Calculated properties

Formula & Symmetry & System & Functional & Remark & Result \\
\hline
BaSb2F12 & P-1 & interstitial H & r²SCAN+rVV10 with HSE06 band edges & - & E(+1/0) - E$_{VBM}$ 5.28 eV; E$_{CBM}$ - E(+1/0) 2.11 eV; E(0/−1) - E$_{VBM}$ 5.39 eV; E$_{CBM}$ - E(0/−1) 2.00 eV \\
(001) orthorhombic Pd$_{5}$Ni$_{4}$ surface & Immm & t$_{film}$ = 10.8 Å & DFT-r2SCAN & - & magnetic moment per atom 0.59 μ_B/atom \\
monoclinic LiAl(NH$_{2}$)$_{4}$ & P2$_{1}$/c & $\mathrm{Mg_{Li}}$ defect, host decomposition products as atomic reservoirs & r²SCAN+rVV10 with HSE06 band edges & further charges may be stable & formation energy ΔE$_{f}$ with the Fermi level at the center of the bandgap -0.09 eV \\
tetragonal Cs$_{2}$TlZrOF$_{5}$ & I4mm & - & r²SCAN shifted to the HSE06 gap & - & long-wavelength refractive index 1.66; high-frequency dielectric constant 2.75; RI at 589 nm 1.68; double refraction at long wavelengths 0.101; birefringence value (Δn) at λ = 589 nm 0.111; ν$_{d}$ 40 \\
orthorhombic HfO$_{2}$ & Pca2$_{1}$ & $\mathrm{Sr_{Hf}}$-$\mathrm{Ta_{Hf}}$ associate & DFT-r2SCAN & some electrons of Sr_Hf–Ta_Hf(-4) may be the host's own; some electrons of Sr_Hf–Ta_Hf(-5) may be the host's own; Sr_Hf–Ta_Hf(-5) may not be converged & E(−4/−5) - E$_{VBM}$ 4.89 eV \\
hexagonal GeNb$_{3}$S$_{6}$ & P6$_{3}$22 & - & DFT-r2SCAN & metallic, and in good metals electrons carry most of the heat & bulk modulus divided by modulus of rigidity 1.36; longitudinal wave velocity 5.43 km/s; transverse wave speed c$_{T}$ 3.31 km/s; Debye-averaged speed of sound 3.66 km/s; Debye temperature 402 K; κ$_{min}$ 0.92 W m⁻¹ K⁻¹ \\
tetragonal NaGaSe$_{2}$ & I-42d & - & DFT-HSE06 & - & theoretical band gap 2.83 eV \\
trigonal Fe$_{3}$Co$_{4}$Sn$_{2}$ & P-3m1 & - & DFT-PBEsol & - & cell parameter a 4.129 angstrom; c 7.711 angstrom; ρ$_{calc}$ 9.346 g cm⁻³; mean distance to the closest neighbouring atom 2.513 angstrom \\
quadruple perovskite AgCu$_{3}$V$_{4}$O$_{12}$ & - & - & DFT-r2SCAN & - & G-modulus 115 GPa; elastic modulus (E) 297 GPa; Poisson's ratio 0.30; ρ$_{calc}$ 6.05 g cm⁻³; bulk modulus of elasticity 242 GPa; universal elastic anisotropy index 0.23 \\
orthorhombic YOsB$_{4}$ & Pbam & - & DFT-r2SCAN & - & imaginary dielectric function ε$_{2}$ (interband only) at 0.5 eV 33; imaginary dielectric function ε$_{2}$ (interband only) at 0.75 eV 23; imaginary dielectric function ε$_{2}$ (interband only) at 1 eV 18; imaginary dielectric function ε$_{2}$ (interband only) at 1.25 eV 17; imaginary dielectric function ε$_{2}$ (interband only) at 1.5 eV 14; imaginary dielectric function ε$_{2}$ (interband only) at 2 eV 11 \\
amorphous Al60La33Mg7 oxynitride with 21% N & - & - & r²SCAN+rVV10 & a learned potential made the glass; this method failed its lab check; its conductivities tend to be low & Allen-Feldman thermal conductivity at 600 K 1.05 W m⁻¹ K⁻¹ \\
PdCo6 & C2/m & - & PET-OMat-S (machine-learned potential) & - & average volume per atom 11.6 Å³/atom \\
MnN2F2 & C2/m & - & r²SCAN+rVV10 & - & number of electrons in occupied 3d states per Mn atom 5.2; occupied Mn 3d band center relative to the valence band maximum -1.72 eV; number of electrons in occupied 2p states per N atom 3.0; occupied N 2p band center relative to the valence band maximum -6.68 eV; number of electrons in occupied 2p states per F atom 5.7; occupied F 2p band center relative to the valence band maximum -5.24 eV \\
Ti4NiAu & P4/mmm & - & r²SCAN+rVV10 & - & enthalpy of formation -0.34 eV/atom \\
(100) cubic Fe$_{2}$CoGa surface & F-43m & top layer a half layer of FeGa, then FeCo & DFT-r2SCAN & - & work function 4.20 eV \\
trigonal TlCeNiF$_{6}$ & P-31c & - & r²SCAN+U shifted to the HSE06 gap & - & long-wavelength refractive index 1.53; high-frequency dielectric constant 2.34; RI at 589 nm 1.54; double refraction at long wavelengths 0.023; birefringence value (Δn) at λ = 589 nm 0.024; ν$_{d}$ 60 \\